Compound	Space group	Functional	Largest unsigned sphere-projected magnetic moment among nickel sites [μ_B]	Largest unsigned sphere-projected magnetic moment among silver sites [μ_B]
Na₂AgNiBr₆	P1, triclinic	HSE06	1.60	0.27